Compound	Space group	Functional	Result
SiO2	P6222	DFT-LDA	unit cell volume 122.6 Å³; number of formula units Z 3
K<sub>3</sub>Nb(O<sub>2</sub>)<sub>4</sub>	I-42m, no. 121	r²SCAN+rVV10	volume of the unit cell (Z = 2) 349.9 Å³
brannerite-type ThTi<sub>2</sub>O<sub>6</sub>	-	HSE06 hybrid DFT	cell volume V 230.2 Å³; number of formula units Z 2
Ba<sub>2</sub>AlTaO<sub>6</sub>	Fm-3m, no. 225	HSE06 hybrid DFT	unit cell volume (Z = 4) 503.7 Å³